First-principles data

formula  symmetry  functional  r2SCAN ωln for hole doping of 0.1 per atom [meV]
tetragonal Ag2HgSiS4  I-42m  r2SCAN meta-GGA  8.3